Calculated properties

CCo3Mn [Pm-3m, No. 221]
functional: r²SCAN
E_form: 0.0 eV atom⁻¹

Au3SbSeTe3 [R3m]
functional: MACE-MPA-0 (machine-learned potential)
E_form: 0.0 eV atom⁻¹

La2S3 [Pnma]
functional: HSE
E_form: -2.4 eV atom⁻¹
measured: formation enthalpy -1184.1 kJ/mol (rhomb, 298 K)

Pb5S5TeZn [Cm, No. 8]
functional: GGA-PBEsol
E_form: -0.5 eV atom⁻¹

Pb2Bi2S5 [P-3m1]
functional: r²SCAN+rVV10
E_form: -0.5 eV atom⁻¹

AsMnV [P4/nmm, No. 129]
functional: HSE
E_form: -0.6 eV atom⁻¹

MnPd5In4 [P4/mmm]
functional: r²SCAN
E_form: -0.6 eV atom⁻¹

AgAu3Cd2O8 [P-1, No. 2]
functional: WC
remark: doubtful: it includes the strain energy of another functional's geometry
E_form: -0.5 eV atom⁻¹

RbGeCl3 [Cmcm]
functional: HSE
E_form: -1.3 eV atom⁻¹

MgNi5Sc [R3m, No. 160]
functional: r²SCAN
E_form: -0.3 eV atom⁻¹

Sc2VO5 [I-4]
functional: r²SCAN+rVV10
remark: doubtful: it includes the strain energy of another functional's geometry
E_form: -3.5 eV atom⁻¹

As3Ga7NP3 [R3m, No. 160]
functional: GGA-PBEsol
E_form: -0.3 eV atom⁻¹

Cl3Sn [R-3, No. 148]
functional: LDA
E_form: -1.0 eV atom⁻¹

Ge2HgS4 [I4/m, No. 87]
functional: r²SCAN+rVV10
E_form: -0.3 eV atom⁻¹

CCa2Co2Sn2 [C2/m, No. 12]
functional: r²SCAN
E_form: -0.3 eV atom⁻¹

AlCu3In2Y3 [Ama2, No. 40]
functional: MACE-MPA-0 (machine-learned potential)
E_form: -0.4 eV atom⁻¹

Cr2CuFeO7 [P1, No. 1]
functional: r²SCAN+U
E_form: -1.6 eV atom⁻¹

F6FrNaPb [P312, No. 149]
functional: r²SCAN
E_form: -2.6 eV atom⁻¹

CuMg23Mo7ReN32 [P1]
functional: r²SCANh
E_form: -0.9 eV atom⁻¹

CuLi2SbSe4 [I-42m, No. 121]
functional: GGA-PBEsol
E_form: -0.5 eV atom⁻¹

C11H16N2O2S [P-1, No. 2]
functional: r²SCAN+rVV10
E_form: -0.2 eV atom⁻¹

CdGeMn2O6 [R3, No. 146]
functional: GGA-PBEsol
E_form: -1.6 eV atom⁻¹

AgHg2InS3Se [Cm, No. 8]
functional: TPSS
remark: doubtful: it includes the strain energy of another functional's geometry
E_form: -0.2 eV atom⁻¹

NiSi2Zr2 [C2/m, No. 12]
functional: r²SCAN
E_form: -1.0 eV atom⁻¹